crystal	space group	theory	result
NH4Cl·NH3	Pca21, #29	r2SCAN+rVV10	conduction-band density-of-states effective mass 0.54 m_0; N_C (300 K) 9.9e+18 cm^-3; energy separation between the two lowest conduction bands 1.52 eV; m_h 20 m_0; m_h* (DOS) 24 m_0; effective density of states in the valence band at 300 K 2.9e+21 cm^-3
Fr2Cd2S3	C2/m, #12	r2SCAN+rVV10	conduction-band density-of-states effective mass 0.24 m_0; N_C (300 K) 3e+18 cm^-3; energy separation between the two lowest conduction bands 1.51 eV; m_h 1.7 m_0; m_h* (DOS) 3.2 m_0; effective density of states in the valence band at 300 K 1.4e+20 cm^-3
MgAl2B28	P1, #1	r2SCAN	conduction-band density-of-states effective mass 1.5 m_0; N_C (300 K) 4.6e+19 cm^-3; energy separation between the two lowest conduction bands 0.84 eV; m_h 1.2 m_0; m_h* (DOS) 2.1 m_0; effective density of states in the valence band at 300 K 7.6e+19 cm^-3
Rb6Sn5I6F10	C2/m, #12	r2SCAN+rVV10	conduction-band density-of-states effective mass 2.0 m_0; N_C (300 K) 7.2e+19 cm^-3; energy separation between the two lowest conduction bands 0.75 eV; m_h 0.60 m_0; m_h* (DOS) 2.3 m_0; effective density of states in the valence band at 300 K 8.9e+19 cm^-3
CsTlAl2Cl8	R-3, #148	r2SCAN+rVV10	conduction-band density-of-states effective mass 0.69 m_0; N_C (300 K) 1.4e+19 cm^-3; energy separation between the two lowest conduction bands 0.65 eV; m_h 5.6 m_0; m_h* (DOS) 12 m_0; effective density of states in the valence band at 300 K 1.1e+21 cm^-3
CdPt3O6	Cmmm, #65	r2SCAN	conduction-band density-of-states effective mass 4.7 m_0; N_C (300 K) 2.5e+20 cm^-3; energy separation between the two lowest conduction bands 0.07 eV; m_h 0.87 m_0; m_h* (DOS) 6.3 m_0; effective density of states in the valence band at 300 K 4e+20 cm^-3
AgAuF4	Fddd	r2SCAN	conduction-band density-of-states effective mass 11 m_0; N_C (300 K) 8.9e+20 cm^-3; energy separation between the two lowest conduction bands 0.00 eV; m_h 7.1 m_0; m_h* (DOS) 8.8 m_0; effective density of states in the valence band at 300 K 6.6e+20 cm^-3
SrTcF6	R-3, #148	r2SCAN	conduction-band density-of-states effective mass 8.2 m_0; N_C (300 K) 5.9e+20 cm^-3; energy difference from the first conduction band to the next with the same spin 0.00 eV; separation between the spin-up and spin-down conduction band minima 1.48 eV; m_h 16 m_0; m_h* (DOS) 22 m_0